## ordered Hf0.5Ti0.5VGe (I4mm, #107)
DFT-r2SCAN results
Hf 5d partial density of states at the Fermi level per eV per Hf atom: 0.36
Ti 3d partial density of states at the Fermi level per eV per Ti atom: 0.61
V 3d partial density of states at the Fermi level per eV per V atom: 0.53
Ge 4s partial density of states at the Fermi level per eV per Ge atom: 0.003
Ge 4p partial density of states at the Fermi level per eV per Ge atom: 0.092

## AgO5SnV (C2/c, #15)
r²SCAN+SOC results
remark: The undoped crystal's own electrons and holes change the coefficient by 10 μV/K or more up to 10¹⁸ per cm³ at 900 K, and the second set's often at heavier doping and lower temperature too. Those values hang on the gap, and on giving electrons and holes the same relaxation time. r2SCAN usually makes a gap too narrow. HSE06 gives these bands a gap of 2.76 eV; The holes are so heavy that they may hop rather than move in bands, which the calculation assumes
undoped electrical conductivity over relaxation time at 900 K: 0.00076 ×10¹⁸ per Ω m s

## Ag2Pt3Ti (Cmmm, #65)
HISS+SOC results
density of states within about 0.2 eV of the Fermi energy: 0.300 states/eV per atom

## Ca2O6RhZr (P21/c, #14), at a temperature of 300 K
DFT-r2SCAN results
50% quantile of the κL-weighted phonon frequency distribution for a 100 nm grain size: 88 cm-1
90% quantile of the κL-weighted phonon frequency distribution for a 100 nm grain size: 230 cm-1

## GeRu3Sc4 (R-3m, #166)
DFT-r2SCAN results
remark: metallic, and in good metals electrons carry most of the heat
ratio of bulk modulus to shear modulus: 2.56
longitudinal wave velocity: 5.54 km s⁻¹
shear sound velocity: 2.81 km s⁻¹
average acoustic velocity: 3.15 km s⁻¹
Debye temperature: 367 K
κ_min: 0.95 W/m·K

## HfTiN2 (R-3m)
DFT-HSE06 results
calculated energy band gap: 0.0 eV

## As2B5PSb2 (Imm2, #44)
DFT-PBEsol results
polycrystalline transverse sound velocity: 4.532 km s⁻¹
Debye temperature from elastic constants: 605.4 K

## M'-type thulium orthotantalate
DFT-r2SCAN results
remark: 4f levels left out
E_above_hull: 0.0 meV atom⁻¹
mass per unit volume: 9.67 g/cm³
formation energy with SOC: -3.588 eV per atom

## FeIr5 (Cmmm, #65)
DFT-r2SCAN results
3d orbital population per Fe atom (occupied states): 6.5
occupied Fe 3d band center relative to the Fermi level: -3.56 eV
5d orbital population per Ir atom (occupied states): 7.9
occupied Ir 5d band center relative to the Fermi level: -3.75 eV

## ordered CuAlTe0.5Se1.5 (C2, #5)
DFT-r2SCAN results
stiffness coefficient c46: 0.5 GPa

## AlMnO5Pa (C2/c, #15)
r²SCAN+U results
calculated energy band gap: 2.1 eV

## LiNaS3ScSeY (R3m, #160)
DFT-r2SCAN results
static εr: 16

## trigonal CaI2(0001)/rhombohedral RbPrSe2(0001) stack
r²SCAN+rVV10 with HSE06 band edges results
remark: 4f levels left out
valence band offset ΔEv (positive if lower in RbPrSe2): -3.72 eV
conduction band offset ΔEc (positive if lower in RbPrSe2): -1.95 eV

## copper(I) orthovanadate (Cu3VO4) (I-42m, #121)
HSE06+SOC results
undoped electrical conductivity over relaxation time at 900 K: 0.00016 ×10¹⁸ per Ω m s

## AsH2ScSr (Cmcm, #63)
DFT-r2SCAN results
ε1 at 633 nm: 11
Im(ε) at 633 nm: 3.9

## GdMnPb2Ru (I-4m2, #119)
PBEsol+DMFT results
largest lasting magnetic moment of any d shell in the paramagnetic regime: 3.495 μB
max. instantaneous d moment: 3.651 μB

## BeF4Hg (P21/c, #14)
DFT-r2SCAN results
G: 22 GPa
tensile modulus: 61 GPa

## spinel zinc aluminum sulfide
a fit to the RPA's screening (on r²SCAN's bands) results
inverse range of the dielectric screening: 1.30 Å⁻¹

## F3PS4Sn3 (R3, #146)
DFT-r2SCAN results
G: 5.7 GPa
tensile modulus: 14.4 GPa
Poisson ratio (ν): 0.26
mass per unit volume: 3.33 g/cm³
bulk modulus B: 9.1 GPa
A^U: 2.7

## FeGe2Ti (Pbam, #55)
DFT-r2SCAN results
bulk modulus: 134 GPa

## Ca3O4Zn (Cmmm, #65)
DFT-r2SCAN results
average Bader volume per Ca atom: 11.1 Å^3
average Bader volume per Zn atom: 10.6 Å^3
average Bader volume per O atom: 14.4 Å^3

## triclinic HfZrO4(110) [baddeleyite (110)]/rhombohedral Ba3W2O9(11-20) stack
r²SCAN+rVV10 with HSE06 band edges results
valence band offset ΔEv (positive if lower in Ba3W2O9): 0.195 eV
conduction band offset ΔEc (positive if lower in Ba3W2O9): 0.640 eV

## BiCuS (P1, #1), at a temperature of 300 K
DFT-r2SCAN results
grain-interior phonon thermal conductivity parallel to a at 100 nm grain size: 1.3 W/m·K
b-axis lattice thermal conductivity of a single 100 nm grain: 0.88 W/m·K
single-grain lattice thermal conductivity κl (c axis, 100 nm grain): 0.44 W/m·K

## yttrium monoaluminate perovskite, Eu-for-Y substitution
r²SCAN with HSE06 band edges results
spectral width of the emission at room temperature (h⁺ capture, initial q = -1): 0.61 eV